| Compound | Symmetry | Case | Theory | Remark | Substitutional energy [eV] |
|---|---|---|---|---|---|
| SrWO4 | C2/c | Ca on the Sr site, 1 in every 4 substituted | r2SCAN meta-GGA | - | 0.23 |
| Ti4Zn | I4/mmm | Ta on the Ti site (next to 12 Ti), 1 in every 20 substituted | GGA-PBEsol | - | 0.16 |
| Mg6Ga5N | R-3c | Al on the Ga site (10-fold site), 1 in every 10 substituted | GGA-PBEsol | - | 0.42 |
| K4Cu2SbBi | Amm2 | Sn on the Sb site, 1 in every 4 substituted | r²SCAN+rVV10 | doubtful: it includes the strain energy of another functional's geometry | 1.54 |
| SnSi3C2Ge2 | Pm | Bi on the Sn site (site 1 of 2), 1 in every 4 substituted | PET-OMAD-S (machine-learned potential) | - | 1.59 |
| Sr2AlO3H | I4mm | Cd substituting for Al, 1 in 9 | r2SCAN meta-GGA | - | 7.17 |
| SrSi2-type BaSi2 | - | Cs on the Ba site, 1 in every 16 substituted | GGA-PBEsol | doubtful | 2.02 |
| CaMg4Pd2 | P42/mnm | Sn substituting for Mg, 1 in 16 | DFT-LDA | doubtful: it includes the strain energy of another functional's geometry | -0.67 |
| Y3Pd2Ga | P4/mmm | Ti on the Y site (8-fold site), 1 in every 12 substituted | r2SCAN meta-GGA | - | 1.35 |
| Sc4AsS4 | I4/m | Ga on the As site, 1 in every 4 substituted | r2SCAN meta-GGA | - | 2.51 |
| B2 CoGa | - | Re on the Co site, 1 in every 16 substituted | optPBE-vdW | doubtful: it includes the strain energy of another functional's geometry | 1.21 |
| Cu2CdSnSe2Te2 | Fmm2 | Ag substituting for Cu, 1 in 8 | MACE-MPA-0 (machine-learned potential) | - | 0.05 |
| In3S4 | I41/amd | Ni on the In site (6-fold site), 1 in every 12 substituted | HSE06 hybrid DFT | doubtful: it includes the strain energy of another functional's geometry | -1.15 |
| CaCuAl | P31m | Ga on the Al site, 1 in every 9 substituted | WC | doubtful: it includes the strain energy of another functional's geometry | -0.19 |
| In4Au3SnBi | P3m1 | Cd on the In site (site 2 of 4), 1 in every 16 substituted | PET-MAD-S 1.6 (machine-learned potential) | - | 0.05 |
| NbO | Pm-3m | C on the O site, 1 in every 12 substituted | GGA-PBEsol | - | 4.37 |
| WZnAl2 | I4/mmm | Ga on the Al site, 1 in every 18 substituted | MACE-MPA-0 (machine-learned potential) | - | 0.38 |
| calcium titanate-type MgAl2O4 | - | Sn on the Mg site, 1 in every 6 substituted | r2SCAN meta-GGA | - | 6.99 |
| Pt2AgB | P21/m | Zn on the Ag site, 1 in every 8 substituted | r²SCAN+rVV10+SOC | doubtful: it includes the strain energy of another functional's geometry | -0.53 |
| CdP2 | Pna21 | W on the Cd site, 1 in every 8 substituted | TM | doubtful: it includes the strain energy of another functional's geometry | 2.78 |
| ZrAu2Ga | Fm-3m | Cd substituting for Au, 1 in 16 | r2SCAN meta-GGA | - | 0.91 |
| ordered Si0.5Ge0.5 | Cmc21 | As on the Ge site (next to 3 Ge and 1 Si), 1 in every 18 substituted | PET-MAD-S 1.6 (machine-learned potential) | - | 0.04 |
| Hg2GeTe4 | I-4 | Ag on the Hg site (site 2 of 2), 1 in every 10 substituted | SevenNet-0 (machine-learned potential) | - | 0.22 |
| SrCu2Al3 | Cmcm | Si on the Al site (7-fold site), 1 in every 12 substituted | r²SCAN+SOC | doubtful: it includes the strain energy of another functional's geometry | 0.19 |
| C15 NbCr2 | Fd-3m | Sn on the Cr site, 1 in every 16 substituted | GGA-PBEsol | - | 0.32 |
| ZrSnS3Se | P3m1 | Al on the Sn site (site 1 of 2), 1 in every 6 substituted | rev-vdW-DF2 | - | -0.77 |
| chalcostibite CuSbS2 | - | Ga on the Sb site, 1 in every 8 substituted | HSE06 hybrid DFT | doubtful: it includes the strain energy of another functional's geometry | -0.71 |
| In4Ga2N5As | P1 | Pb substituting for Ga (4-fold site), 1 in 4 | GGA-PBEsol | - | 1.60 |
| Ca2BiS | R-3m | P on the S site, 1 in every 7 substituted | DFT-LDA | doubtful: it includes the strain energy of another functional's geometry | 1.96 |
| A-site-ordered perovskite CaPd3V4O12 | - | Ta on the vanadium site, 1 in every 8 substituted | SCAN+rVV10 | doubtful: it includes the strain energy of another functional's geometry | -1.56 |
| In2Ga5P6As | P1 | Sn on the In site (next to 2 As and 2 P), 1 in every 4 substituted | mBEEF | doubtful: it includes the strain energy of another functional's geometry | 1.47 |
| Sc8C3NS3 | R-3m | In on the Sc site (6-fold site), 1 in every 16 substituted | r2SCAN meta-GGA | - | 4.01 |